[MACE-MPA-0 (machine-learned potential)] hexagonal Mg7Pb [P-6m2]: unit-cell volume = 188.6 Å³, number of atoms in the cell = 8, volume per atom = 23.57 Å³
[r2SCAN meta-GGA] trigonal Ca3TaSi2B3O14 [P321]: unit-cell volume (Z = 1) = 239.0 Å³
[PET-OMat-S (machine-learned potential)] YRu2Ge2 [I4/mmm]: unit-cell volume (10 atoms) = 179.4 Å³
[r2SCAN meta-GGA] stannite-type copper cadmium tin selenide: unit-cell volume (16 atoms) = 393.4 Å³, volume per atom = 24.59 Å³
[DFT (PBEsol)] Cd3Hg4S4Se3 [R3m]: unit-cell volume (hexagonal axes, 42 atoms) = 1120 Å³
[WC] beta-mercury sulfide: unit-cell volume (Z = 4) = 208.0 Å³
[r2SCAN+rVV10] ZrTi2Pd3Zn6 [Imm2]: unit-cell volume (Z = 2) = 356.3 Å³, volume per atom = 14.85 Å³
[MACE-MPA-0 (machine-learned potential)] rhombohedral CuTaO3 [R-3]: unit-cell volume (hexagonal axes, 30 atoms) = 364.2 Å³